Compound, Space group, Case, Method, Remark, Result, experiment
CrCeF5, C2/c, -, r2SCAN+U, -, V_zz(Cr) -5.06 ×10²¹ V/m²; asymmetry parameter of the electric field gradient at Cr 0.16; absolute value of the nuclear quadrupole coupling constant of chromium 18.4 MHz; frequency of the uppermost Cr NQR line 9.22 MHz, -
Ba2Ca2Ag4As3P, Cm, -, optB86b-vdW, doubtful: it includes the strain energy of another functional's geometry, formation energy referenced to the P-3m1 phases of BaCaAg2As2 and BaCaAg2P2 2.358 meV/atom, -
Mn2YGe2, I4/mmm, -, DFT-HSE06, without LO-TO splitting, top zone-centre optical mode 253 cm⁻¹, -
WC (11-20) [P-6m2]/Nb2O5 (100) [C2/c] contact, -, -, r2SCAN+rVV10 with HSE06 band edges, this method failed a lab check: a barrier's change between two metals on one substrate, electron injection barrier 0.28 eV; hole injection barrier 3.83 eV, -
Zn2VO3(PO4), Cm, -, DFT-r2SCAN, signs depend on the cell's orientation, piezoelectric charge coefficient d31 -17.1 pC/N; piezoelectric charge coefficient d32 2.3 pC/N; piezoelectric charge coefficient d33 7.8 pC/N; piezoelectric charge coefficient d35 22.6 pC/N, -
γ-Sr2GeSe4, -, "Ge monovacancy, in the growth that favours it most", r2SCAN+rVV10 with HSE06 band edges, -, ΔE_f(q = +2) with the Fermi energy at the VBM 0.14 eV; ΔE_f(q = +1) with the Fermi energy at the VBM 1.16 eV; ΔE_f(q = 0) with the Fermi energy at the VBM 2.39 eV; ΔE_f(q = -1) with the Fermi energy at the VBM 4.50 eV; ΔE_f(q = -2) with the Fermi energy at the VBM 6.35 eV; ΔE_f(q = -3) with the Fermi energy at the VBM 8.08 eV, -
Gd2H2ICl3, P3m1, -, r2SCAN+rVV10, -, gadolinium 5d occupation number per atom 1.9; gadolinium 4f occupation number per atom 7.1; Gd 4f-band center vs. VBM (occupied states) -4.30 eV; hydrogen 1s occupation number per atom 1.2; H 1s-band center vs. VBM (occupied states) -2.64 eV; iodine 5p occupation number per atom 5.2, -
IrScF6, R-3, n-type carriers, HSE06 with spin–orbit coupling, -, thermoelectric power (TEP) at 300 K with doping of 1e+18 per cubic centimetre -733 μV/K; thermoelectric power (TEP) at 300 K with doping of 1e+19 per cubic centimetre -535 μV/K; thermoelectric power (TEP) at 300 K with doping of 1e+20 per cubic centimetre -336 μV/K; thermoelectric power (TEP) at 300 K with doping of 1e+21 per cubic centimetre -140 μV/K, -
AlFe2Ge, Fm-3m, -, DFT-r2SCAN, -, modulus of rigidity 110 GPa; Young's modulus 253 GPa; ν 0.15; theoretical density 7.49 g/cm^3; B 121 GPa; universal anisotropy index A^U 0.07, -
boron subarsenide (B6As), -, "Ge atom occupying an As lattice site, in the growth that favours it most", r2SCAN with HSE06 band edges, further charges may be stable, ΔE_f(q = +1) with the Fermi energy at the VBM 1.35 eV; ΔE_f(q = -1) with the Fermi energy at the VBM 1.66 eV, -
Hf4N5, I4/m, -, DFT (LDA), -, modulus of rigidity 159 GPa; Young's modulus 391 GPa, -
MgBaGe, P2_13, -, DFT-r2SCAN, -, convex hull distance ΔE_hull 79 meV/atom; cohesive energy 3.11 eV per atom; theoretical density 4.05 g/cm^3, "MgBaGe (anti-PbFCl type, P4/nmm): density = 4.54 g/cm³ (directly measured density)"
HfPbO4, I4_1/a, -, r2SCAN+rVV10, -, theoretical density 10.46 g/cm^3; formation energy with respect to competing phases 45 meV/atom; cohesive energy 5.93 eV per atom, -
lanthanum dimolybdate, P1, valence-band holes, HSE06 with spin–orbit coupling, -, thermoelectric power (TEP) at 600 K with doping of 1e+18 per cubic centimetre 728 μV/K; thermoelectric power (TEP) at 600 K with doping of 1e+19 per cubic centimetre 530 μV/K; thermoelectric power (TEP) at 600 K with doping of 1e+20 per cubic centimetre 330 μV/K; thermoelectric power (TEP) at 600 K with doping of 1e+21 per cubic centimetre 127 μV/K, -
C5H9N3O, P2_1/c, -, r2SCAN+rVV10, -, V_zz(O) -15.9 ×10²¹ V/m²; asymmetry parameter of the electric field gradient at O 0.99; absolute value of the nuclear quadrupole coupling constant of oxygen 9.82 MHz; frequency of the uppermost O NQR line 2.60 MHz, -
MgBiO2F, P4mm, -, r2SCAN+rVV10, -, calculated lowest direct energy gap with spin–orbit effects 2.77 eV, -